Calculated properties

We ran r2SCAN+rVV10 on Tl2NbO3F [I4mm] and found that its minimum niobium–oxygen bond distance d_min is 1.82 Å, its minimum niobium–fluorine bond distance d_min is 2.22 Å and its minimum thallium–fluorine bond distance d_min is 2.79 Å.
When I23 Bi12SiO20(110) on Fd-3m C(110) is calculated with r2SCAN+rVV10, the shortest distance across the interface is 1.35 Å.
When PrNi3In6 [Pmmn] is calculated with DFT (r2SCAN), the enthalpy of formation is -0.4 eV per atom.
When Cs3AlO3 [P2_1/c] (temperature: 300) is calculated with hybrid DFT (HSE06), the highest principal lattice thermal conductivity at 300 K from the Peierls–Boltzmann equation with the HSE06 hybrid functional is 0.65 W/m-K, the mean phonon thermal conductivity κ_ph at 300 K for isotopically pure material (Boltzmann transport, HSE06) is 0.49 W/m-K, the four-phonon scattering fraction for heat-carrying phonons at 300 K (BTE, HSE06) is 17.9 %, the Λ_50 at 300 K (phonon BTE, HSE06) is 4.1 nm, the HSE06 lattice thermal conductivity in the a direction at 300 K from the phonon BTE is 0.54 W/m-K and the BTE-calculated LTC along the b axis at 300 K using HSE06 is 0.36 W/m-K.
We ran MS0 on CaGeO3 (001) [C2/c] (5.4 Å thick layer) and found that its surface electron affinity is 2.4 eV.
We ran PET-OMat-S (machine-learned potential) on ZrSnSe2S2 [C2] (superlattice, 1/1 stacking) and found that its enthalpy of formation is -0.7 eV per atom.
We ran DFT (r2SCAN) on Mg3PtIn [C2/m] and found that its (ρλ)_max (worst transport axis) is 25.6 ×10⁻¹⁶ Ω m².
We ran DFT (r2SCAN) on the (20-1) surface of Er2Fe2Si2C [C2/m] (ending in ErSi over Fe) and found that its direction-averaged surface stress (tensile positive) is 1.0 N/m.